Task: estimate the r2SCAN with HSE06 band edges result for an oxygen vacancy in cubic STO (Δμ at the growth limit of lowest defect ΔH$_{f}$) (remark: further charges may be stable; The perfect crystal gains by a distortion that a defect or a carrier set off in another calculation, so it is probably unstable at 0 K, and these numbers are for the undistorted form).
Answer: energy of defect formation with the Fermi level at the gap centre -3.12 eV

Q: What does r2SCAN with HSE06 band edges give for chlorine incorporated on the oxygen sublattice in K$_{3}$(SeO$_{4}$)F (I4/mcm)?
A: The number of unpaired electrons in the +1 charge state is 0.00, the number of unpaired electrons in the 0 charge state is 1 and the number of unpaired electrons in the -1 charge state is 0.00.